## Ca6Bi2O in Fm-3m, no. 225
r²SCAN results
formation energy: -1.17 eV/atom